Simulation summary

Crystal & Symmetry & System & Method & Remark & Magnetic moment per atom [μB per atom] \\
\hline
U₃RhRb₂O₁₂ & R3̄m & - & r²SCAN & - & 0.00 \\
stannite CdAg₂GeSe₄ & - & - & HSE06 & - & 0.00 \\
MoVS₃Se & P3m1 & - & TM & - & 0.15 \\
In8GeSi7O28 & Cm & - & B3LYP & - & 0.00 \\
TcSnCa₂O₆ & P2₁/c & - & HSE06 & - & 0.00 \\
Sn₂MnTi₈ & Immm & - & r²SCAN & - & 0.00 \\
V₂TiCN₂ & P3m1 & - & GGA-PBEsol & - & 0.10 \\
GaHgLi₂GeSb & P3m1 & - & r²SCAN+D4 & - & 0.00 \\
RhFe₂ & Cmmm & - & r²SCAN & - & 2.33 \\
VPaO₅ & Pbcm & - & HSE06 & - & 0.00 \\
RbEuMo2O8 & P4/nnc & - & r²SCAN & - & 0.50 \\
Na₄EuC₃N₆ & Im3̄m & - & r²SCAN & the magnetic order is undecided & 0.50 \\
Ga₂Co₄FeMn & R3̄m & - & r²SCAN & - & 1.24 \\
Y6Rh2Au & Immm & - & r²SCAN & - & 0.04 \\
antiperovskite PbSr₃O & Pm3̄m & - & r²SCAN & - & 0.00 \\
Fe₆BN₂ & P3̄1m & at a pressure of 15 GPa & GGA-PBEsol & - & 0.98 \\
In₂CeRbCl₆ & R3 & - & r²SCAN+U & - & 0.10 \\
ThHf4N6 & Cmcm & - & r²SCAN & - & 0.00 \\
C₃H₁₀Mn₂N₂Se₂ & Cmc2₁ & - & r²SCAN+rVV10 & - & 0.00 \\
Ag₅Br₂F₅ & P1̄ & - & r²SCAN & - & 0.00 \\
ZnPt₂Rh & I4/mmm & - & WC & - & 0.00 \\
cubic NiSrO₃ & - & - & HSE06 & doubtful & 0.00 \\
AlMnV & I4mm & - & r²SCAN & - & 0.00 \\
LiPdF6 & R-3 & - & r²SCAN & - & 0.12 \\